DFT results

[r²SCAN+rVV10] CuScS2 [P2/m]: volume of the unit cell = 143.3 Å³, number of atoms in the cell = 8, volume per atom = 17.91 Å³
[PBEsol] Zr6PtAl2 [P-62m]: volume of the unit cell = 183.4 Å³, number of atoms in the cell = 9